We ran r²SCAN on Nb2RhV [P4/mmm] and found that its volume of the conventional unit cell is 62.88 Å³, its number of formula units Z is 1 and its volume per atom is 15.72 Å³.